Calculated properties

[PET-OMAD-S (machine-learned potential)] Nb-Cu-Ni compound NbCuNi₆ [Cmmm, No. 65], -3% isotropic strain within the (001) plane: volume = 11 Å³ per atom